First-principles data

r2SCAN run on YCuSi (space group P6₃/mmc, no. 194) finished: energy above hull = 0.0 meV/atom, cohesive energy = 4.96 eV/atom, states at Fermi level = 0.41 per eV per atom, unenhanced Sommerfeld coefficient = 2.91 mJ/(mol K²), density = 5.37 g/cm³
r2SCAN run on TmRh₄B₄ (space group P4₂/nmc, no. 137) finished: energy above hull = 16 meV/atom, states at Fermi level = 0.45 per eV per atom, unenhanced Sommerfeld coefficient = 9.54 mJ/(mol K²), density = 10.03 g/cm³
r2SCAN run on Mn₃Ru (space group Cmcm, no. 63) finished: energy above hull = 19 meV/atom, cohesive energy = 4.13 eV/atom, states at Fermi level = 0.62 per eV per atom, unenhanced Sommerfeld coefficient = 5.80 mJ/(mol K²), density = 7.96 g/cm³
r2SCAN run on Zr3SnN (space group Cmcm) finished: energy above hull = 0.0 meV/atom, cohesive energy = 6.17 eV/atom, states at Fermi level = 0.39 per eV per atom, unenhanced Sommerfeld coefficient = 4.65 mJ/(mol K²), density = 7.35 g/cm³, formation energy with spin-orbit coupling = -1.144 eV/atom
r2SCAN run on YCo₂Zn₃ (space group Imma, no. 74) finished: energy above hull = 83 meV/atom, cohesive energy = 3.19 eV/atom, states at Fermi level = 0.44 per eV per atom, unenhanced Sommerfeld coefficient = 6.18 mJ/(mol K²), density = 7.25 g/cm³
r2SCAN+rVV10 run on La₈GeSb₃Te₄ (space group R3̄m, no. 166) finished: energy above hull = 5 meV/atom, cohesive energy = 5.19 eV/atom, states at Fermi level = 0.42 per eV per atom, unenhanced Sommerfeld coefficient = 15.7 mJ/(mol K²), density = 6.30 g/cm³, formation energy with spin-orbit coupling = -1.674 eV/atom
r2SCAN+U run on Ag₂Ni₂O₅ (space group Fmmm, no. 69) finished: energy above hull = 229 meV/atom, states at Fermi level = 0.34 per eV per atom, unenhanced Sommerfeld coefficient = 7.11 mJ/(mol K²), density = 6.91 g/cm³
r2SCAN run on Ag₂BiAsSe₄ (space group Imma, no. 74) finished: energy above hull = 60 meV/atom, cohesive energy = 2.80 eV/atom, states at Fermi level = 0.02 per eV per atom, unenhanced Sommerfeld coefficient = 0.40 mJ/(mol K²), density = 7.28 g/cm³, formation energy with spin-orbit coupling = -0.146 eV/atom
r2SCAN run on Y4MnZn (space group P-1) finished: energy above hull = 87 meV/atom, cohesive energy = 3.60 eV/atom, states at Fermi level = 0.79 per eV per atom, unenhanced Sommerfeld coefficient = 11.16 mJ/(mol K²), density = 4.93 g/cm³
r2SCAN run on ScPd₅Al₄ (space group P4/mmm, no. 123) finished: energy above hull = 48 meV/atom, cohesive energy = 4.78 eV/atom, states at Fermi level = 0.43 per eV per atom, unenhanced Sommerfeld coefficient = 10.1 mJ/(mol K²), density = 7.64 g/cm³
r2SCAN+rVV10 run on Sc₂SeBr₂ (space group R3̄m, no. 166) finished: energy above hull = 0.0 meV/atom, cohesive energy = 4.65 eV/atom, states at Fermi level = 0.47 per eV per atom, unenhanced Sommerfeld coefficient = 5.50 mJ/(mol K²), density = 4.54 g/cm³
r2SCAN run on NbRhPt₂ (space group P4/mmm, no. 123) finished: energy above hull = 29 meV/atom, cohesive energy = 6.47 eV/atom, states at Fermi level = 0.33 per eV per atom, unenhanced Sommerfeld coefficient = 3.12 mJ/(mol K²), density = 15.96 g/cm³, formation energy with spin-orbit coupling = -0.649 eV/atom
r2SCAN+rVV10 run on Cs₃Ce₂SnS₆ (space group C2/m, no. 12) finished: energy above hull = 41 meV/atom, cohesive energy = 4.46 eV/atom, states at Fermi level = 0.90 per eV per atom, unenhanced Sommerfeld coefficient = 25.4 mJ/(mol K²), density = 4.48 g/cm³, formation energy with spin-orbit coupling = -1.717 eV/atom
r2SCAN run on MoIr₃ (space group P6₃/mmc, no. 194) finished: energy above hull = 0.0 meV/atom, cohesive energy = 7.11 eV/atom, states at Fermi level = 0.53 per eV per atom, unenhanced Sommerfeld coefficient = 5.04 mJ/(mol K²), density = 19.42 g/cm³, formation energy with spin-orbit coupling = -0.353 eV/atom
r2SCAN run on Y₄Rh₇Ga₆ (space group Im3̄m, no. 229) finished: energy above hull = 24 meV/atom, cohesive energy = 5.10 eV/atom, states at Fermi level = 0.55 per eV per atom, unenhanced Sommerfeld coefficient = 21.9 mJ/(mol K²), density = 8.45 g/cm³
r2SCAN run on ZrPtIn₅ (space group P4/mmm, no. 123) finished: energy above hull = 85 meV/atom, cohesive energy = 3.70 eV/atom, states at Fermi level = 0.40 per eV per atom, unenhanced Sommerfeld coefficient = 6.58 mJ/(mol K²), density = 9.19 g/cm³, formation energy with spin-orbit coupling = -0.362 eV/atom
r2SCAN run on UCrGa₂ (space group P2₁/m, no. 11) finished: energy above hull = 96 meV/atom, cohesive energy = 3.85 eV/atom, states at Fermi level = 0.34 per eV per atom, unenhanced Sommerfeld coefficient = 3.24 mJ/(mol K²), density = 10.49 g/cm³, formation energy with spin-orbit coupling = -0.189 eV/atom
r2SCAN run on Mg₁₇RhZn₁₁ (space group Cm, no. 8) finished: energy above hull = 29 meV/atom, cohesive energy = 1.87 eV/atom, states at Fermi level = 0.28 per eV per atom, unenhanced Sommerfeld coefficient = 19.1 mJ/(mol K²), density = 3.94 g/cm³
r2SCAN run on Zr₂PtGa (space group P2₁/m, no. 11) finished: energy above hull = 79 meV/atom, cohesive energy = 5.86 eV/atom, states at Fermi level = 0.85 per eV per atom, unenhanced Sommerfeld coefficient = 8.00 mJ/(mol K²), density = 9.59 g/cm³, formation energy with spin-orbit coupling = -0.892 eV/atom
r2SCAN run on CaAlGe (space group P-6m2) finished: energy above hull = 26 meV/atom, cohesive energy = 3.72 eV/atom, states at Fermi level = 0.24 per eV per atom, unenhanced Sommerfeld coefficient = 1.65 mJ/(mol K²), density = 3.41 g/cm³
r2SCAN run on LiNp₂VO₈ (space group Cmmm, no. 65) finished: energy above hull = 148 meV/atom, cohesive energy = 5.98 eV/atom, states at Fermi level = 0.14 per eV per atom, unenhanced Sommerfeld coefficient = 3.8 mJ/(mol K²), density = 7.53 g/cm³, formation energy with spin-orbit coupling = -2.877 eV/atom
r2SCAN run on Y₂CuAu₃Si₄ (space group P4̄m2, no. 115) finished: energy above hull = 58 meV/atom, cohesive energy = 4.66 eV/atom, states at Fermi level = 0.25 per eV per atom, unenhanced Sommerfeld coefficient = 5.8 mJ/(mol K²), density = 8.77 g/cm³, formation energy with spin-orbit coupling = -0.587 eV/atom
r2SCAN run on Mn(O₂)₂ (space group P2/m, no. 10) finished: energy above hull = 483 meV/atom, cohesive energy = 3.65 eV/atom, states at Fermi level = 0.25 per eV per atom, unenhanced Sommerfeld coefficient = 2.95 mJ/(mol K²), density = 3.81 g/cm³
r2SCAN run on Zr₄V₂In₃C₃ (space group C2/c, no. 15) finished: energy above hull = 51 meV/atom, cohesive energy = 5.83 eV/atom, states at Fermi level = 0.42 per eV per atom, unenhanced Sommerfeld coefficient = 11.8 mJ/(mol K²), density = 7.09 g/cm³
r2SCAN run on Mo₂Mn₄Al₃C₃ (space group C2/c, no. 15) finished: energy above hull = 67 meV/atom, cohesive energy = 4.98 eV/atom, states at Fermi level = 0.52 per eV per atom, unenhanced Sommerfeld coefficient = 14.8 mJ/(mol K²), density = 6.14 g/cm³
r2SCAN run on ScZr2TiBi2 (space group I4mm) finished: energy above hull = 85 meV/atom, cohesive energy = 4.52 eV/atom, states at Fermi level = 0.82 per eV per atom, unenhanced Sommerfeld coefficient = 11.52 mJ/(mol K²), density = 8.07 g/cm³, formation energy with spin-orbit coupling = -0.381 eV/atom
r2SCAN run on GdOsB₂ (space group Pnma, no. 62) finished: energy above hull = 0.0 meV/atom, cohesive energy = 6.68 eV/atom, states at Fermi level = 0.40 per eV per atom, unenhanced Sommerfeld coefficient = 3.76 mJ/(mol K²), density = 12.13 g/cm³, formation energy with spin-orbit coupling = -0.555 eV/atom
r2SCAN+U run on NaPu₂F₈ (space group P1̄, no. 2) finished: energy above hull = 15 meV/atom, states at Fermi level = 0.64 per eV per atom, unenhanced Sommerfeld coefficient = 16.6 mJ/(mol K²), density = 7.28 g/cm³, states at Fermi level with spin-orbit coupling = 0.66 per eV per atom
r2SCAN run on MgCrRh₆ (space group P4/mmm, no. 123) finished: energy above hull = 27 meV/atom, cohesive energy = 4.91 eV/atom, states at Fermi level = 1.00 per eV per atom, unenhanced Sommerfeld coefficient = 18.80 mJ/(mol K²), density = 10.39 g/cm³
r2SCAN+rVV10 run on AgOsOCl₄ (space group P1̄, no. 2) finished: energy above hull = 0.0 meV/atom, cohesive energy = 3.64 eV/atom, states at Fermi level = 0.50 per eV per atom, unenhanced Sommerfeld coefficient = 8.19 mJ/(mol K²), density = 4.95 g/cm³, formation energy with spin-orbit coupling = -0.805 eV/atom
r2SCAN run on Sc₄Ta₂Sn₃C₃ (space group C2/c, no. 15) finished: energy above hull = 14 meV/atom, cohesive energy = 6.14 eV/atom, states at Fermi level = 0.35 per eV per atom, unenhanced Sommerfeld coefficient = 10.0 mJ/(mol K²), density = 7.59 g/cm³, formation energy with spin-orbit coupling = -0.747 eV/atom
r2SCAN run on LaMnRu (space group Imma, no. 74) finished: energy above hull = 72 meV/atom, cohesive energy = 4.64 eV/atom, states at Fermi level = 0.68 per eV per atom, unenhanced Sommerfeld coefficient = 4.80 mJ/(mol K²), density = 8.12 g/cm³